InB6Sb7 [R3m]
functional: PET-OMat-S (machine-learned potential)
remark: without LO-TO splitting
maximum zone-center phonon frequency (no LO-TO splitting): 606 cm-1

TaHf₂N₃ [P6̄m2, No. 187]
functional: PBE
remark: doubtful: it includes the strain energy of another functional's geometry
E_f: -1.21 eV/atom

HgWO4 [C2/c]
functional: r2SCAN+D4
volumetric mass density: 9.19 g cm⁻³
formation energy with respect to competing phases: 6 meV/atom
experiment: density = 9.212 g/cm³ (monoclinic)

LuO(OH) [Pnma, No. 62]
functional: PBEsol
volumetric mass density: 8.49 g cm⁻³

Pd₆P (102) [I4/mmm, No. 139]
functional: r2SCAN
workfunction: 4.68 eV

B₂O₂S [I4₁, No. 80]
functional: PBE
volumetric mass density: 0.79 g cm⁻³
formation energy with respect to competing phases: 62 meV/atom
atomization energy per atom: 6.03 eV/atom

CsCu₃O₂ [P3̄m1, No. 164]
functional: HSE06
computed bandgap: 2.74 eV

Zr2PbO3 [P-6m2]
functional: PW91
remark: doubtful: it includes the strain energy of another functional's geometry
E_f: -2.12 eV/atom

ScMn6Sn6 [P6/mmm], spins ferromagnetic
functional: r2SCAN
computed bandgap: 0.00 eV

solid solution of 40 mol% AlSb in GaSb, Zn-doped at a level of 10^19.33 cm⁻³, grown under hydrogen (10^−3 bar, 700 °C, anion share 0) and thermally annealed at 350 °C
functional: VASP (PBEsol with hybrid band edges)
acceptor depth: 0.0198 eV
log₁₀ solid solubility (cm⁻³): 19.85

BaMnO₃ [R3̄m, No. 166]
functional: r2SCAN
volumetric mass density: 6.34 g cm⁻³
atomization energy per atom: 5.35 eV/atom
experiment: BaMnO3 (β, hexagonal, P63/mmc): density = 6.11 g/cm³ (X-ray density)

NbSnS₂Se₂ [Cm, No. 8], 2D form, 2 ML
functional: PBE+D3(BJ)
cleaving energy: 0.45 J m-2

NaNO₂ [Imm2, No. 44], +1% equibiaxial strain in (010)
functional: LDA
strain energy: 0.489 meV/atom
average in-plane stress (tensile positive): 0.638 GPa

MgZn2N2 [P-3m1]
functional: r2SCAN
magnetization M: 0.00 Bohr magnetons per atom

Hf₂ZrC₃ (101̄0) [P3̄m1, No. 164], 8.6 Å thin film
functional: PBE
computed bandgap: 0.00 eV

BaZn2Sb2 [I4/mmm]
functional: r2SCAN+rVV10
volumetric mass density: 6.26 g cm⁻³
atomization energy per atom: 2.85 eV/atom
DOS at the Fermi level: 0.059 per eV per atom

KGeBr₃ [R3̄, No. 148]
functional: r2SCAN+rVV10
E_f: -1.12 eV/atom

KNaMg₂F₆ [Fm3̄m, No. 225]
functional: PBE
magnetization M: 0.00 Bohr magnetons per atom

MgNiGeO₄ [Imma, No. 74]
functional: r2SCAN+U
volumetric mass density: 5.05 g cm⁻³

Na₅Ti₂Sb₄ [C2, No. 5]
functional: r2SCAN
volumetric mass density: 3.59 g cm⁻³
formation energy with respect to competing phases: 75 meV/atom
atomization energy per atom: 2.78 eV/atom

CsCuSe [Cmcm, No. 63]
functional: PBE
volumetric mass density: 3.54 g cm⁻³
formation energy with respect to competing phases: -32 meV/atom
atomization energy per atom: 2.99 eV/atom

RbCo(CN)₂ [Amm2, No. 38]
functional: r2SCAN
computed bandgap: 0.14 eV

EuYBrF₄ [Pmma, No. 51]
functional: r2SCAN
volumetric mass density: 4.99 g cm⁻³
formation energy with respect to competing phases: 84 meV/atom
atomization energy per atom: 5.48 eV/atom

CsAuTiTeSe₂ [Cmcm, No. 63]
functional: r2SCAN+rVV10
volumetric mass density: 6.46 g cm⁻³
formation energy with respect to competing phases: 144 meV/atom
atomization energy per atom: 3.81 eV/atom
DOS at the Fermi level: 0.12 per eV per atom

Hf₂TiN₃ [I4/mmm, No. 139]
functional: PET-OMAD-S (machine-learned potential)
polycrystalline shear modulus in the Voigt-Reuss-Hill approximation: 157.1 GPa
Hill Young's modulus E_H: 392.9 GPa
elastic tensor component C11: 480.2 GPa
elastic tensor component C12: 221.6 GPa
elastic tensor component C13: 116.6 GPa
elastic tensor component C33: 500.4 GPa

ThTc₃C [Pm3̄m, No. 221], wavelength: 633, thickness: 10
functional: PBEsol, for the best-conducting or the mean polarisation
lowest plasmon energy ħω_p (highest-conductivity or averaged polarization): 12.64 eV

w-BN [P6₃mc, No. 186]
functional: PBE
static relative permittivity: 6.8
experiment: BN (phase not stated): static permittivity = 7.1

YbNi₂H₆ [P6/mmm, No. 191]
functional: r2SCAN
volumetric mass density: 7.26 g cm⁻³
atomization energy per atom: 3.18 eV/atom
DOS at the Fermi level: 0.466 per eV per atom

FeO(OH) [Pmn2₁, No. 31]
functional: r2SCAN+U
volumetric mass density: 4.46 g cm⁻³
experiment: FeO(OH) (goethite, Pnma): density = 4.26 g/cm³ (printed as specific gravity)

BaSb₂O₆ [P3̄1m, No. 162]
functional: PBE
volumetric mass density: 5.39 g cm⁻³
atomization energy per atom: 4.75 eV/atom

Li₃SbS₃ [R3m, No. 160]
functional: r2SCAN
E_f: -1.06 eV/atom

antifluorite Na2S [Fm-3m]
functional: PBEsol
polycrystalline shear modulus in the Voigt-Reuss-Hill approximation: 18.52 GPa
Hill Young's modulus E_H: 45.99 GPa
elastic tensor component C11: 55.83 GPa
elastic tensor component C12: 16.56 GPa
elastic tensor component C44: 17.82 GPa
ω_max(Γ) of the simulation cell: 246.5 cm-1
experiment: C11 = 81.4 GPa (antifluorite), C12 = 33.4 GPa (antifluorite), C44 = 21.3 GPa (antifluorite)